Computed values

Calculations on Sr<sub>2</sub>PdCu<sub>3</sub>As<sub>4</sub> (P-4m2) with DFT-r2SCAN yield a wavelength of the reflectance dip of 550 nm and a reflectivity at the dip of 28 %.
With HSE06+SOC, we obtain for p-type conduction in ZrBeSi (P6<sub>3</sub>/mmc) a S at carrier concentration 1e+18 cm⁻³ and T = 900 K of -17 uV/K, a S at carrier concentration 1e+19 cm⁻³ and T = 900 K of -16 uV/K, a S at carrier concentration 1e+20 cm⁻³ and T = 900 K of -11 uV/K and a S at carrier concentration 1e+21 cm⁻³ and T = 900 K of 39 uV/K.
With PET-OMAD-S (machine-learned potential), we obtain for InAsS (P2<sub>1</sub>/m) a volume per atom of 21.4 Å³ per atom.
With DFT-r2SCAN, we obtain for YNiIrSi<sub>2</sub> (I-4m2) (remark: metallic, and in good metals electrons carry most of the heat) a ratio of bulk to shear moduli (K/G) of 1.85, a speed of sound (longitudinal) of 5.75 km/s, a S-wave velocity V<sub>S</sub> of 3.23 km/s, a mean sound velocity v<sub>m</sub> of 3.59 km/s, a T<sub>D</sub> of 427 K and a theoretical minimum κ<sub>L</sub> of 1.1 W m-1 K-1.
With DFT-r2SCAN, we obtain for YMg<sub>4</sub>Cu<sub>2</sub> (Cmmm) an optical absorption per unit volume of a small spherical particle in water between 400 and 700 nm of 17 μm²/μm³ and an optical absorption per unit volume of a small spherical particle in water between 700 and 1350 nm of 3.8 μm²/μm³.
Calculations on Ba<sub>3</sub>CuGa<sub>4</sub> (Pmmn) with DFT-r2SCAN yield a colour parameter L* of 76, a CIELAB red-green coordinate a* of 0.00, a CIELAB b* of 2 and a C* (CIELAB color) of 2.
With DFT-r2SCAN, we obtain for Ni<sub>3</sub>Ga (P6<sub>3</sub>/mmc) an average volume of nickel atoms by Bader partitioning of 11.1 Å³ and an average volume of gallium atoms by Bader partitioning of 11.1 Å³.
Calculations on the (100) facet of Ga<sub>4</sub>SnSb<sub>2</sub>Te (I-42m) with HSE06, as a correction to r²SCAN+rVV10 yield a surface ionization energy (HSE06) of 4.29 eV and a depth of the HSE06 conduction band minimum below the vacuum level of 3.29 eV.
With r²SCAN+rVV10, we obtain for FeBO<sub>3</sub> (0001) on a hexagonal BN (0001) substrate an ideal work of separation of 0.29 J/m², a shortest distance across the interface of 2.90 Å and an interface dipole Δ of 0.34 eV.
Calculations on La on Zr's site next to W on Hf's site in HfZrO4 (Pc) (an ordered alloy) with PBE0 (remark: La_Zr–W_Hf(-7) may not be converged; some electrons of La_Zr–W_Hf(-7) may be the host's own; the host may rearrange around La_Zr–W_Hf(-7); some electrons of W_Hf(-6) may be the host's own; W_Hf(-6) may not be converged; the host may rearrange around W_Hf(-6)) yield a binding energy E<sub>b</sub> (La<sub>Zr</sub> (q = -1) + W<sub>Hf</sub> (q = -6) ⇌ (La<sub>Zr</sub>–W<sub>Hf</sub>) (q = -7), positive means attraction) of -0.24 eV.
Calculations on LiAsO<sub>3</sub> (C2/c) (evaluated at temperature T = 300 K) with DFT-r2SCAN yield a lattice thermal conductivity of 2.0 W m-1 K-1, a k<sub>L</sub> (no isotope scattering) of 2.0 W m-1 K-1, a lattice thermal conductivity including grain-boundary scattering (100 nm grains) of 1.8 W m-1 K-1, a phonon thermal diffusivity of 0.78 mm²/s and a constant-volume heat capacity of 2.56 MJ/(m³ K).
Calculations on MgTiCdGa (Pmmm) (-0.5% biaxial strain in the (010) plane) with LAK yield a power reflection coefficient at 589 nm of 48.10 %, a refractive index n (λ = 589 nm) of 3.298, an extinction coefficient k at 589 nm of 2.635, a refractive index n (λ = 193 nm) of 0.793 and an extinction coefficient k at 193 nm of 2.615.
Calculations on TaV<sub>4</sub>CoGa<sub>4</sub> (P4/m) (double counting: fixed, bands: pbesol, kelvin: 600) with PBEsol+DMFT at 600 K with a fixed double counting, paramagnetic yield a theoretical paramagnetic-phase band gap from dynamical mean-field theory of 0.0 eV, a DMFT mass renormalization of 1.62, a coefficient of the T-linear electronic heat capacity per formula unit in DMFT of 31.8 mJ/(mol K²), a maximum single-axis long-lived local moment of the paramagnetic phase from DMFT of 0.70 μB and a max. local √⟨m_z²⟩ (DMFT) of 1.92 μB.
Calculations on Ca<sub>3</sub>RhAg (Fmmm) with DFT-r2SCAN yield a formation enthalpy of -0.31 eV/atom.
Calculations on TiTaCu<sub>2</sub> (Pmmm) with DFT-PBEsol (remark: without LO-TO splitting) yield a highest-frequency Γ mode without LO–TO splitting of 269 1/cm.
Calculations on the (0001) facet of Sc<sub>4</sub>S (R-3m) (Sc termination above Sc and S) with DFT-r2SCAN yield an isotropic surface stress f (tensile positive) of 0.6 N/m.
With DFT (LDA), we obtain for Fe<sub>3</sub>Co<sub>2</sub>PdNi<sub>6</sub> (Pmm2) a net magnetization of 1.27 μB/atom.
With DFT-r2SCAN, we obtain for the B<sub>i</sub> defect in ScO (Pmmn) a binding energy for single-B insertion of -0.89 eV, an effective volume of one added boron atom of 8.3 Å³ and a M<sub>tot</sub>(host cell + one B atom) − M<sub>tot</sub>(host cell) of 1.78 μB.
Calculations on Zn<sub>2</sub>Ge<sub>2</sub>P<sub>3</sub>Sb (C2) (uniaxial strain ∥ [010]: -1.2%) with DFT-PBEsol yield a theoretical electronic band gap of 0.63 eV.
With DFT-HSE06, we obtain for TiO<sub>2</sub> (I4/mmm) a theoretical electronic band gap of 3.11 eV. When TiO2 (tetragonal) is measured, the band gap is 3.05 eV.
With r²SCAN+rVV10, we obtain for Nb<sub>2</sub>Cr<sub>3</sub>C<sub>2</sub> (C2/m) a volume per atom of 10.9 Å³ per atom.
Calculations on Cs<sub>2</sub>YZn<sub>3</sub>F<sub>12</sub> (R-3m) with DFT-r2SCAN yield an unscreened plasma frequency of 1.35 eV, a Fermi velocity v<sub>F</sub> (rms) of 2.47 ×10⁵ m/s, a ρλ of 67.4 ×10⁻¹⁶ Ω m², a lowest Drude plasma frequency of 0.09 eV, a largest principal value of ω<sub>p</sub> of 1.66 eV and a product of resistivity and electron mean free path along the most favourable axis of 45.1 ×10⁻¹⁶ Ω m².
With DFT-r2SCAN, we obtain for SrPdIn<sub>2</sub>Si (I4mm) a silicon electric field gradient (V<sub>zz</sub>) of -1.90 ×10²¹ V/m² and an EFG asymmetry (Si) of 0.00.
With r²SCAN+rVV10 with HSE06 band edges, we obtain for the TaB (111)/BiAlO<sub>3</sub> (11-20) interface (remark: this method failed a lab check: a barrier's change between two metals on one substrate) a Schottky barrier height for holes of 2.73 eV.
Calculations on LiSrBi (Pnma) with r²SCAN+SOC (remark: The undoped crystal's own electrons and holes change the coefficient by 10 μV/K or more up to 10¹⁸ per cm³ at 600 K and up to 10¹⁹ at 900 K, and the second set's often at heavier doping and lower temperature too. Those values hang on the gap, and on giving electrons and holes the same relaxation time. r2SCAN usually makes a gap too narrow) yield a thermopower S (undoped, c direction, 300 K) of 441 uV/K, a thermopower S (undoped, c direction, 600 K) of 143 uV/K and a thermopower S (undoped, c direction, 900 K) of 72 uV/K.
With DFT-r2SCAN, we obtain for layered perovskite La<sub>2</sub>Ti<sub>2</sub>O<sub>7</sub> (P2<sub>1</sub>) a C<sub>44</sub> of 40.0 GPa, a C<sub>55</sub> of 79.2 GPa, a C<sub>66</sub> of 121 GPa, a C<sub>15</sub> of 1.4 GPa, a C<sub>25</sub> of -0.1 GPa and a C<sub>35</sub> of 0.5 GPa.
With DFT-r2SCAN, we obtain for Sr3Ir(CN)3 (P63/m) (temperature: 600, carriers: holes, doping: 19) a P-wave modulus M as provided to AMSET of 95 GPa.
With DFT-r2SCAN, we obtain for Ba<sub>6</sub>SnGeO<sub>2</sub> (P4/mmm) (superlattice with 1/1 periodicity) a density ρ of 5.466 g/cm³, a mean nearest-neighbour distance of 2.931 Å, a lattice parameter a of 7.665 Å, a c-axis lattice parameter of 5.415 Å, a mean bond length at the Sn site for 12-fold coordination of 3.849 Å and a mean bond length at the Ge site for 12-fold coordination of 3.814 Å.
Calculations on YTi3Fe8 (R3m) with DFT-r2SCAN yield a volume per atom of 14.2 Å³ per atom.
Calculations on orthorhombic LuFeO3 (Pnma) with r²SCAN+U yield a Fe–O nearest-neighbor distance of 2.00 Å and a Lu–O nearest-neighbor distance of 2.17 Å.
Calculations on LaAgTe<sub>2</sub> (P2/m) with r²SCAN+rVV10 yield a ⟨q<sub>Bader</sub>⟩(Ag) of 0.12 e, a ⟨q<sub>Bader</sub>⟩(La) of 1.71 e and a ⟨q<sub>Bader</sub>⟩(Te) of -0.92 e.
Calculations on Sn4Te3Se (Cmmm) with r²SCAN+SOC (remark: The undoped crystal's own electrons and holes change the coefficient by 10 μV/K or more up to 10¹⁹ per cm³ at 300 K, up to 10¹⁹ at 600 K and up to 10²⁰ at 900 K, and the second set's often at heavier doping and lower temperature too. Those values, of which some even have their sign reversed, hang on the overlap, and on giving electrons and holes the same relaxation time. r2SCAN can close a real gap. HSE06 gives these bands no gap) yield a σ<sub>aa</sub>/τ at zero doping and T = 300 K of 3.2 ×10¹⁸ per Ω m s, a σ<sub>aa</sub>/τ at zero doping and T = 600 K of 5.8 ×10¹⁸ per Ω m s, a σ<sub>aa</sub>/τ at zero doping and T = 900 K of 11 ×10¹⁸ per Ω m s, an intrinsic electrical conductivity in the b direction divided by the relaxation time at 300 K of 2.1 ×10¹⁸ per Ω m s, an intrinsic electrical conductivity in the b direction divided by the relaxation time at 600 K of 4.2 ×10¹⁸ per Ω m s and an intrinsic electrical conductivity in the b direction divided by the relaxation time at 900 K of 8.9 ×10¹⁸ per Ω m s.